| crystal | space group | theory | result |
|---|---|---|---|
| Au2Pt3Ba8 | C2/m | r2SCAN meta-GGA | energy above the convex hull 37 meV per atom; cohesive energy (E_coh) 3.80 eV atom⁻¹; DOS at the Fermi level 0.51 per eV per atom; unrenormalized Sommerfeld coefficient γ_0 15.7 mJ/(mol K²); density 6.19 g/cm^3; E_form (SOC) -0.667 eV atom⁻¹ |
| GaHg2Cl | P2_1/m | r2SCAN+rVV10 | energy above the convex hull 111 meV per atom; cohesive energy (E_coh) 1.82 eV atom⁻¹; DOS at the Fermi level 0.11 per eV per atom; unrenormalized Sommerfeld coefficient γ_0 1.08 mJ/(mol K²); density 8.36 g/cm^3; E_form (SOC) -0.352 eV atom⁻¹ |
| Zn3Co2La3 | Cmcm | r2SCAN meta-GGA | energy above the convex hull 97 meV per atom; cohesive energy (E_coh) 3.36 eV atom⁻¹; DOS at the Fermi level 0.71 per eV per atom; unrenormalized Sommerfeld coefficient γ_0 13.36 mJ/(mol K²); density 6.89 g/cm^3 |
| In3Cu2Sr | P6/mmm | r2SCAN meta-GGA | energy above the convex hull 95 meV per atom; cohesive energy (E_coh) 3.05 eV atom⁻¹; DOS at the Fermi level 0.30 per eV per atom; unrenormalized Sommerfeld coefficient γ_0 4.20 mJ/(mol K²); density 7.04 g/cm^3 |
| GaAu2La | P6_3/mmc | r2SCAN meta-GGA | energy above the convex hull 99 meV per atom; cohesive energy (E_coh) 4.11 eV atom⁻¹; DOS at the Fermi level 0.61 per eV per atom; unrenormalized Sommerfeld coefficient γ_0 5.80 mJ/(mol K²); density 11.17 g/cm^3; E_form (SOC) -0.725 eV atom⁻¹ |
| Ga2PdRhTi2 | P-6m2 | r2SCAN meta-GGA | energy above the convex hull 7 meV per atom; cohesive energy (E_coh) 4.83 eV atom⁻¹; DOS at the Fermi level 0.49 per eV per atom; unrenormalized Sommerfeld coefficient γ_0 6.96 mJ/(mol K²); density 8.35 g/cm^3 |
| Ta3V2W3 | Immm | r2SCAN meta-GGA | energy above the convex hull 83 meV per atom; cohesive energy (E_coh) 7.20 eV atom⁻¹; DOS at the Fermi level 0.79 per eV per atom; unrenormalized Sommerfeld coefficient γ_0 14.88 mJ/(mol K²); density 15.47 g/cm^3; E_form (SOC) -0.054 eV atom⁻¹ |
| Ir2LaGeSi | I4mm | r2SCAN meta-GGA | energy above the convex hull 0.0 meV per atom; cohesive energy (E_coh) 6.35 eV atom⁻¹; DOS at the Fermi level 0.31 per eV per atom; unrenormalized Sommerfeld coefficient γ_0 3.65 mJ/(mol K²); density 11.4 g/cm^3; E_form (SOC) -0.984 eV atom⁻¹ |
| AgRhCa4 | C2/c | r2SCAN meta-GGA | energy above the convex hull 0.0 meV per atom; cohesive energy (E_coh) 3.08 eV atom⁻¹; DOS at the Fermi level 0.55 per eV per atom; unrenormalized Sommerfeld coefficient γ_0 7.74 mJ/(mol K²); density 3.52 g/cm^3 |
| Sn2Ni2La3 | Immm | r2SCAN meta-GGA | energy above the convex hull 91 meV per atom; cohesive energy (E_coh) 4.55 eV atom⁻¹; DOS at the Fermi level 0.76 per eV per atom; unrenormalized Sommerfeld coefficient γ_0 12.46 mJ/(mol K²); density 6.82 g/cm^3; E_form (SOC) -0.605 eV atom⁻¹ |
| Rh3CoTi4 | P4/mmm | r2SCAN meta-GGA | energy above the convex hull 16 meV per atom; cohesive energy (E_coh) 5.67 eV atom⁻¹; DOS at the Fermi level 0.89 per eV per atom; unrenormalized Sommerfeld coefficient γ_0 16.80 mJ/(mol K²); density 8.07 g/cm^3 |
| La2ZrPt3Si4 | P-4m2 | r2SCAN meta-GGA | energy above the convex hull 62 meV per atom; cohesive energy (E_coh) 6.05 eV atom⁻¹; DOS at the Fermi level 0.37 per eV per atom; unrenormalized Sommerfeld coefficient γ_0 8.8 mJ/(mol K²); density 9.18 g/cm^3; E_form (SOC) -1.119 eV atom⁻¹ |